1. V₃NbO₈ in Cm: r²SCAN+U and HSE06 longitudinal e_max 0.88 C/m2, largest longitudinal piezoelectric modulus d 5.0 pC/N, max. shear d coefficient 7.8 pC/N, hydrostatic piezoelectric strain coefficient (magnitude) 1.9 pC/N, maximum g_33 over all directions 38.5 mV m/N, largest squared electromechanical coupling coefficient for thickness vibration 2.4 %